Computed values

At the PBEsol level, CaN$_{4}$ (Pnma) (wavelength: 532, thickness: 10) shows a CIELAB red–green component of -6, a CIELAB b* of 26, a chroma √(a*² + b*²) of 27, a solar absorptance of a flat surface of 40 %, a daylight transmittance at a film thickness of 10 nm of 78 % and a width of the energy window where the principal components of Re ε differ in sign of 0.20 eV.